{"formula": "ZnBeSe₂", "sg": "I-42d, #122", "case": "Se self-interstitial (Seᵢ), at the chemical potential limit most favorable to the defect", "xc": "r²SCAN with HSE06 band edges", "defect formation energy of the +2 charge state for EF at the valence band edge [eV]": 2.27, "defect formation energy of the +1 charge state for EF at the valence band edge [eV]": 2.53, "defect formation energy of the 0 charge state for EF at the valence band edge [eV]": 3.10, "defect formation energy of the -1 charge state for EF at the valence band edge [eV]": 6.40, "defect formation energy of the -2 charge state for EF at the valence band edge [eV]": 9.50}